Crystal  Symmetry  Functional  Remark  Result
orthorhombic Bi2SiO5  Cmc2_1  r2SCAN  -  magnetic moment 0.00 μB/formula unit
AgPd3S4  Pm-3n  r²SCAN+rVV10  the magnetic order is undecided  net moment per formula unit 0.28 μB
La5Nb2O12  C2/m  r2SCAN  -  net magnetic moment 0.00 μB per formula unit
Mn2GaB2  Cmmm  r2SCAN  -  magnetic moment 0.00 μB/formula unit
Re3Mn3Sn2  Pm  r2SCAN  another spin order may be lower  net magnetic moment 7.97 μB per formula unit
NpGa2Si  P4/mmm  r2SCAN  -  total spin moment per formula unit 0.00 μB
LaO  P3m1  r²SCAN+rVV10  the magnetic order is undecided  total magnetization per formula unit 0.1 μB
TaIrCo4  F-43m  PBEsol+SOC  -  total magnetization per formula unit 5.49 μB